DFT results

cubic CdZr$_3$(111) surface in Pm-3m, #221 / r2SCAN meta-GGA / surface energy: 1.6 J/m²
Hf in P6/mmm, (0001) surface, 10.1 Å film / DFT-LDA / surface energy: 2.0 J/m²
tetragonal NbOCl$_3$(100) surface in P-42$_1$m, #113 / r2SCAN+rVV10 / surface energy: 0.2 J/m²
monoclinic SbPO$_4$(010) surface in P2$_1$/m, #11, 14.6 Å thin film / r2SCAN meta-GGA (remark: doubtful: it includes the strain energy of another functional's geometry) / surface energy: 0.1 J/m²
hexagonal Tl$_2$Ba(11-20) surface in P6$_3$/mmc, #194, 7.9 Å thin film / PET-OMAD-S (machine-learned potential) / surface energy: 0.5 J/m²
BiZnO2Cl in P21/m, (001) surface / r2SCAN+D4 / surface energy: 0.1 J/m²
cubic OsTh(110) surface in Pm-3m, #221 / DFT (PBE) / surface energy: 1.1 J/m²
α-Co(10-10) surface, 13.0 Å thin film / DFT (PBE) / surface energy: 2.3 J/m² [measured: Co (β (HCP), P63/mmc): mean surface energy 2.1 J/m²]
Mg4Ag5Cd in P4/mmm, (110) surface, 7.1 Å film / PET-OMAD-S (machine-learned potential) / surface energy: 0.9 J/m²
orthorhombic Al$_2$ScN$_3$(110) surface in Cmc2$_1$, #36 / r2SCAN meta-GGA / surface energy: 2.0 J/m²
hexagonal RuMoN$_2$(11-20) surface in P6$_3$/mmc, #194, 4.3 Å thin film / PW91 (remark: doubtful: it includes the strain energy of another functional's geometry) / surface energy: 2.0 J/m²
tetragonal GaAuPt$_2$(001) surface in P4/mmm, #123 / r2SCAN meta-GGA / surface energy: 1.3 J/m²
orthorhombic NbZrGe(112) surface in Pnma, #62 / r2SCAN meta-GGA / surface energy: 2.1 J/m²
Cu5Al in C2/m, (100) surface, 12.7 Å film / EAM (force field) / surface energy: 1.3 J/m²
tetragonal Ta$_2$MgO$_6$(100) surface in P4$_2$/mnm, #136, 9.5 Å thin film / MACE-MPA-0 (machine-learned potential) / surface energy: 1.0 J/m²
CaF2-type In$_2$Au(111) surface / DFT (PBE) / surface energy: 0.5 J/m²
cubic InPd$_2$Tm(110) surface in Fm-3m, #225 / r2SCAN meta-GGA / surface energy: 1.2 J/m²
orthorhombic CoTh$_2$Si$_3$(112) surface in Imm2, #44, spin polarization neglected / r2SCAN+rVV10 / surface energy: 1.6 J/m²
orthorhombic PdRuGe$_2$(010) surface in Pmn2$_1$, #31, 11.6 Å thin film / DFT (PBE) / surface energy: 1.9 J/m²
MgMnN2 in I-42d, (110) surface, 4.8 Å film / RPBE (remark: doubtful: it includes the strain energy of another functional's geometry) / surface energy: 1.2 J/m²
cubic PbPd$_3$(221) surface in Pm-3m, #221 / r2SCAN meta-GGA / surface energy: 1.2 J/m²
hexagonal Ir$_3$Ho$_5$(10-12) surface in P6$_3$/mcm, #193 / r2SCAN meta-GGA / surface energy: 1.1 J/m²
cubic LuLa$_3$(100) surface in Pm-3m, #221 / DFT (PBE) / surface energy: 0.8 J/m²
cubic IrTh$_3$(211) surface in Pm-3m, #221, alt. termination / DFT (PBE) (remark: perhaps lowered by a distortion) / surface energy: 0.6 J/m²
orthorhombic MnNbP(010) surface in Pnma, #62, 7.1 Å thin film / LDA (VWN) (remark: doubtful: it includes the strain energy of another functional's geometry) / surface energy: 3.1 J/m²
AcOBr in P4/nmm, (001) surface / r2SCAN+rVV10 / surface energy: 0.3 J/m²
trigonal AlInNSb(11-20) surface in P3m1, #156, 5.8 Å thin film / DFT (PBEsol) / surface energy: 0.4 J/m²
TaNiB2 in Pnma, (001) surface, 12.2 Å film / DFT (PBEsol) / surface energy: 3.3 J/m²
tetragonal InIr$_2$P$_2$(001) surface in I4/mmm, #139, alt. termination / r2SCAN+rVV10 / surface energy: 0.4 J/m²
SrSnN2 in P4/nmm, (100) surface, 8.0 Å film / SevenNet-0+D3(BJ) (machine-learned potential) / surface energy: 1.0 J/m²
hexagonal GaN(10-10) surface, 8.3 Å thin film / DFT (PBEsol) / surface energy: 1.8 J/m²
orthorhombic HfAs$_2$(102) surface in Pnma, #62 / r2SCAN meta-GGA / surface energy: 1.1 J/m²